Computed values

BaBi2F8 (C2/m)
functional: r²SCAN
formation energy relative to the convex hull: 4 meV per atom
cohesive energy Ec: 4.30 eV atom⁻¹
density: 7.04 g/cc
energy of formation including the spin-orbit interaction: -2.950 eV atom⁻¹

calcium metaniobate (Pbam)
functional: r²SCAN
formation energy relative to the convex hull: 61 meV per atom
cohesive energy Ec: 6.62 eV atom⁻¹
density: 4.54 g/cc
measured: CaNb2O6 (Pbcn): density = 4.72 g/cm³